Simulation summary

compound & symmetry & case & theory & result \\
\hline
stannous sulfide (SnS) & P-6m2, No. 187 & - & HSE06 & density of electronic states g(E) within roughly 0.2 eV on either side of the Fermi level 0.159 states/eV per atom; ⟨v_F⟩ 8.205 10⁵ m/s \\
LaCuZnGe2 (lanthanum copper zinc germanide) & I-4m2, No. 119 & in the SrCuZnGe2 lattice & HSE06 & density of electronic states g(E) within roughly 0.2 eV on either side of the Fermi level 0.329 states/eV per atom \\
Hf3Ir2PdZnIn2 & Amm2, No. 38 & - & OFR2 & density of electronic states g(E) within roughly 0.2 eV on either side of the Fermi level 0.575 states/eV per atom \\
intermetallic Hf3Ni4Zn2 & C2/m, No. 12 & - & PBEsol & density of electronic states g(E) within roughly 0.2 eV on either side of the Fermi level 0.675 states/eV per atom \\
BaCaMg & I4mm & - & HISS+SOC & density of electronic states g(E) within roughly 0.2 eV on either side of the Fermi level 1.052 states/eV per atom; ⟨v_F⟩ 2.975 10⁵ m/s \\
MgW4Ir5 & P4/mmm & (110) surface, 3.9 Å film & r2SCAN+D3(BJ) & density of electronic states g(E) within roughly 0.2 eV on either side of the Fermi level 0.854 states/eV per atom \\
intermetallic ScCuIn & P-62m, No. 189 & - & r2SCAN+SOC & density of electronic states g(E) within roughly 0.2 eV on either side of the Fermi level 0.358 states/eV per atom \\
V2WGe2 (vanadium tungsten germanide) & P4/mbm, No. 127 & - & HSEsol & density of electronic states g(E) within roughly 0.2 eV on either side of the Fermi level 0.524 states/eV per atom \\
NbW2CN2 & Amm2 & -1% uniaxial strain along [100] & SCAN & density of electronic states g(E) within roughly 0.2 eV on either side of the Fermi level 0.303 states/eV per atom \\
Mo3TiC2Sn2 & P3m1, No. 156 & - & optB88-vdW & density of electronic states g(E) within roughly 0.2 eV on either side of the Fermi level 0.538 states/eV per atom \\
intermetallic TiAg & Pmma, No. 51 & (010) in-plane biaxial strain of +1.2% & PBEsol & density of electronic states g(E) within roughly 0.2 eV on either side of the Fermi level 1.234 states/eV per atom; ⟨v_F⟩ 2.970 10⁵ m/s; spin polarization ratio near the Fermi energy -4.52 %; largest local magnetic moment (spin contribution) 0.125 μ_B; average in-plane stress (σ_xx + σ_yy)/2 (tensile > 0) 2.326 GPa \\
intermetallic Pt5Cu & P-62m, No. 189 & - & PBEsol & density of electronic states g(E) within roughly 0.2 eV on either side of the Fermi level 1.585 states/eV per atom; polycrystalline shear modulus in the Voigt-Reuss-Hill approximation 66.69 GPa; VRH-averaged elastic modulus E 184.4 GPa; elastic stiffness c11 388.8 GPa; elastic stiffness c12 226.3 GPa; elastic stiffness c13 190.4 GPa \\
V2AlN (vanadium aluminum nitride) & P6_3/mmc, No. 194 & (11-20) slab, 4.3 Å thick film & PBEsol & density of electronic states g(E) within roughly 0.2 eV on either side of the Fermi level 0.746 states/eV per atom \\
(10-10) intermetallic Sc2Pd3Al surface & P-3m1, No. 164 & 11.7 Å thick film & r2SCAN-L & density of electronic states g(E) within roughly 0.2 eV on either side of the Fermi level 0.654 states/eV per atom \\
Au5Ag4Sb (gold silver antimonide) & P3m1, No. 156 & - & LDA & density of electronic states g(E) within roughly 0.2 eV on either side of the Fermi level 0.262 states/eV per atom \\
Pt2PdTe6 (platinum palladium telluride) & P-31m, No. 162 & - & r2SCAN & density of electronic states g(E) within roughly 0.2 eV on either side of the Fermi level 0.342 states/eV per atom \\